Computed values

With PET-OMAD-S (machine-learned potential), we obtain for Ta3Mo (#225) a V/N of 16.9 Å^3/atom.